Calculated properties

According to r2SCAN+rVV10, P63mc AlN(10-10) on Immm Li2PdO2(001), fit 2 has a work of separation (WoS) of 2.15 J m⁻², a minimum atom–atom distance between film and substrate of 1.82 Å and an interfacial dipole of 2.42 eV.